DFT results

[PBE+D3(BJ)] Mg2SSe in No. 156: cell volume V = 95.92 Å³, number of formula units Z = 1, volume per atom = 23.98 Å³
[r2SCAN+rVV10] AuBiSn in No. 216: unit cell volume (Z = 4) = 320.9 Å³
[r2SCAN meta-GGA] CoHf2P in No. 38: unit cell volume = 127.6 Å³, number of formula units Z = 2
[r2SCAN+D3(BJ)] SrZnO2 in P3121: unit cell volume = 180.0 Å³, number of formula units Z = 3, volume per atom = 15.00 Å³
[r2SCAN meta-GGA] Al3Co3Ti2 in No. 99: unit cell volume = 105.0 Å³, number of formula units Z = 1
[r2SCAN+rVV10] Ba2GaSr in No. 63: volume of the conventional unit cell (Z = 4) = 736.2 Å³, volume per atom = 46.01 Å³
[r2SCAN meta-GGA] Cs2Te5 in C2/m: unit cell volume (14 atoms) = 612.1 Å³
[GGA-PBEsol] FeSc2V3 in No. 194: unit cell volume (12 atoms) = 182.9 Å³
[r2SCAN meta-GGA] Ca12O25Te4 in No. 1: unit cell volume = 572.4 Å³, number of formula units Z = 1
[GGA-PBEsol] Cs2NiP in No. 11: cell volume = 321.6 Å³, number of atoms in the cell = 8, volume per atom = 40.20 Å³
[r2SCAN meta-GGA] BaCuS2TbTe in No. 62: unit cell volume = 612.7 Å³, number of atoms in the cell = 24
[r2SCAN meta-GGA] erbium oxyselenide in No. 164: unit cell volume (Z = 1) = 83.05 Å³
[AM05] InN6Sc2Y3 in No. 12: volume of the conventional unit cell (Z = 2) = 313.2 Å³
[r2SCAN meta-GGA] rock salt lead telluride in No. 225: unit cell volume = 279.2 Å³, number of formula units Z = 4
[r2SCAN meta-GGA] AgMgY2 in No. 123: volume of the unit cell = 102.6 Å³, number of atoms in the cell = 4
[GAM] Au2PbSn3 in No. 115: unit-cell volume (Z = 1) = 173.7 Å³